First-principles data

ordered WGe₀.₅Si₁.₅ [Amm2, no. 38] | GGA-PBE | unit cell volume 169.3 Å³ | number of atoms in the cell 12 | volume per atom 14.11 Å³
Sc₃Cu₂AgSe₆ [P3̄1m, no. 162] | MACE-MPA-0 (machine-learned potential) | unit cell volume 246.2 Å³ | number of atoms in the cell 12